Task: estimate the r2SCAN+rVV10 result for cubic La2Hf2O7(110) with a tetragonal ZnSnP2(110) overlayer.
Answer: work of separation W_sep 0.82 J/m2, shortest interfacial contact distance 2.03 angstrom and interface dipole barrier 1.51 eV

Task: estimate the r2SCAN+rVV10 result for zircon-type CaCrO4(110) with a 6H SiC(0001)B overlayer.
Answer: work of separation W_sep 3.08 J/m2, shortest interfacial contact distance 1.79 angstrom and interface dipole barrier 0.94 eV

Task: estimate the r2SCAN+rVV10 result for cubic CdTe(110) with a rhombohedral KErTe2(10-14) overlayer.
Answer: work of separation W_sep 0.393 J/m2, shortest interfacial contact distance 2.88 angstrom and interface dipole barrier -0.329 eV

Q: What does r2SCAN+rVV10 give for a Ni(111)/Pd-terminated PdCoO2(0001) stack?
A: The work of separation W_sep is 4.32 J/m2, the adhesion work (no more than twice the surface energy of the metal) is 4.32 J/m2, the wetting angle θ is 42 deg and the metal–substrate distance is 2.16 angstrom.

Q: What does r2SCAN+rVV10 give for monoclinic Y2GeO5(10-1) with an olivine-type Ca2GeO4(101) overlayer?
A: The work of separation W_sep is 1.67 J/m2, the shortest interfacial contact distance is 2.17 angstrom and the interface dipole barrier is -3.23 eV.

Task: estimate the r2SCAN+rVV10 result for bilayer CrP2S7 (remark: this method failed a lab check: work of separation).
Answer: ideal work of separation 0.16 J/m2

Q: What does r2SCAN+rVV10 give for P42/mnm ZnF2(100) on Fm-3m BaS(100), fit 2?
A: The work of separation W_sep is 0.939 J/m2, the shortest interfacial contact distance is 2.21 angstrom and the interface dipole barrier is 2.08 eV.

Q: What does r2SCAN+rVV10 give for NiAl(110) on Sr-ended SrHfO3(101) (orthorhombic perovskite structure) (remark: this method failed a lab check: a work of adhesion's change between two substrates)?
A: The work of separation W_sep is 1.54 J/m2, the adhesion work (no more than twice the surface energy of the metal) is 1.54 J/m2 and the wetting angle θ is 103 deg.